Computed values

Crystal  Symmetry  System  Method  Result
AgAlₓGa₁₋ₓSe₂ (x = 0.875)  I-42d  random alloy  HSE06  calculated band gap with SOC 2.13 eV; calculated bowing constant of the band gap 0.32 eV
Mg2Co2P  P4/mbm  -  r2SCAN  nearest-neighbour Co–P distance 2.21 Å; nearest-neighbour Mg–Co distance 2.59 Å
Ag₃Sc₃ZrS₈  R-3m  -  r2SCAN  Froehlich coupling parameter of the electron polaron 2.05; stabilisation energy of the electron polaron 66 meV; e⁻ polaron eff. mass 1.6 m_e; effective LO phonon energy ħω_LO 31 meV
ScZrRuPt  F-43m  -  PBEsol+DMFT  largest long-lived d-shell local moment in the paramagnetic state 0.116 μB; maximum short-time (τ = 0) d-shell moment 1.473 μB; mass enhancement factor 1.064